Simulation summary

tetragonal MgF₂(110) on hexagonal InGaO₃(0001) by r²SCAN+rVV10 with HSE06 band edges → valence offset (film less substrate) -2.16 eV, conduction offset (film less substrate) 4.18 eV
F-43m CdS(110) on F-43m InAs(110) by r²SCAN+rVV10 → valence offset (film less substrate) -1.13 eV